DFT results

r2SCAN+rVV10, harmonic predicts that Ag4CdGe2S7 (Cc) has a r²SCAN maximum phonon frequency ω_max of 428 cm^-1, a r2SCAN vibrational entropy at 298 K of 522 J/(mol K), a largest imaginary phonon frequency (r2SCAN, given as negative, 0 if none) of 0 cm^-1, a r2SCAN rms vibrational amplitude of Ge per Cartesian direction at 0 K of 0.0432 Å, a mean vibration frequency of germanium atoms with the r²SCAN meta-GGA of 203 cm^-1 and a mean force constant of Ge (r2SCAN) of 244 N/m.

r2SCAN+rVV10, harmonic predicts that BeSnSb₂ (I4̄2d) has a r²SCAN maximum phonon frequency ω_max of 495 cm^-1, a r2SCAN vibrational entropy at 298 K of 136.0 J/(mol K), a largest imaginary phonon frequency (r2SCAN, given as negative, 0 if none) of 0 cm^-1, a r2SCAN rms vibrational amplitude of Sn per Cartesian direction at 0 K of 0.039 Å, a mean vibration frequency of tin atoms with the r²SCAN meta-GGA of 131 cm^-1 and a mean force constant of Sn (r2SCAN) of 146 N/m.

r2SCAN+rVV10, harmonic predicts that gurimite (barium orthovanadate) (Ba3V2O8) has a r²SCAN maximum phonon frequency ω_max of 938 cm^-1, a r2SCAN vibrational entropy at 298 K of 330 J/(mol K), a largest imaginary phonon frequency (r2SCAN, given as negative, 0 if none) of 0 cm^-1 and a heat capacity per unit volume at 298 K in the harmonic approximation (r2SCAN+vdW) of 2.066 MJ/(m³·K).

r2SCAN+rVV10, harmonic gives CsAgSe (P4/nmm) a r²SCAN maximum phonon frequency ω_max of 149 cm^-1, a r2SCAN vibrational entropy at 298 K of 156.9 J/(mol K), a largest imaginary phonon frequency (r2SCAN, given as negative, 0 if none) of 0 cm^-1, a r2SCAN rms vibrational amplitude of Ag per Cartesian direction at 0 K of 0.0572 Å, a mean vibration frequency of silver atoms with the r²SCAN meta-GGA of 61 cm^-1 and an average Ag force constant (r2SCAN+vdW) of 29 N/m.

r2SCAN+rVV10, harmonic predicts that Ca3MgTe4 (Cmmm) has a r²SCAN maximum phonon frequency ω_max of 241 cm^-1, a r2SCAN vibrational entropy at 298 K of 322.4 J/(mol K), a largest imaginary phonon frequency (r2SCAN, given as negative, 0 if none) of 0 cm^-1, a r2SCAN rms vibrational amplitude of Te per Cartesian direction at 0 K of 0.0406 Å, a mean vibration frequency of tellurium atoms with the r²SCAN meta-GGA of 92 cm^-1 and a mean force constant of Te (r2SCAN) of 74 N/m.

r2SCAN+rVV10, harmonic gives PdSbAs (Pmn2₁) a r²SCAN maximum phonon frequency ω_max of 229 cm^-1, a r2SCAN vibrational entropy at 298 K of 104.7 J/(mol K), a largest imaginary phonon frequency (r2SCAN, given as negative, 0 if none) of 0 cm^-1, a r2SCAN rms vibrational amplitude of Sb per Cartesian direction at 0 K of 0.0354 Å, a mean vibration frequency of antimony atoms with the r²SCAN meta-GGA of 136 cm^-1 and a mean force constant of Sb (r2SCAN) of 153 N/m.